Q: What does r²SCAN give for chalcopyrite-type CuPN$_{2}$?
A: The unit cell volume is 153.1 Å³ and the number of atoms in the cell is 16.

Task: estimate the r²SCAN result for W$_{2}$NbCN$_{2}$ (C2, no. 5).
Answer: cell volume V 125.6 Å³, number of formula units Z 2 and volume per atom 10.47 Å³

Task: estimate the r²SCAN result for Bi$_{5}$TlSr$_{2}$ (I4/mmm, no. 139).
Answer: unit cell volume 516.0 Å³ and number of formula units Z 2

Task: estimate the PET-OMat-S (machine-learned potential) result for TaCu$_{3}$S$_{2}$Te$_{2}$ (Cmm2, no. 35).
Answer: volume of the unit cell 382.4 Å³ and number of atoms in the cell 16

Task: estimate the r²SCAN+U result for Ag2MnCl6 (P21/c).
Answer: unit-cell volume (Z = 2) 437.2 Å³

Q: What does r²SCAN give for Zn$_{2}$HgAuMg$_{2}$Sc$_{2}$ (P$\bar{4}$m2, no. 115)?
A: The cell volume V is 147.4 Å³ and the number of formula units Z is 1.

Q: What does MACE-MPA-0 (machine-learned potential) give for KAgCdS2 (P2/c)?
A: The cell volume V (10 atoms) is 282.1 Å³.

Task: estimate the SevenNet-l3i5 (machine-learned potential) result for NaCuO (I4/mmm).
Answer: unit-cell volume 371.9 Å³, number of formula units Z 8 and volume per atom 15.50 Å³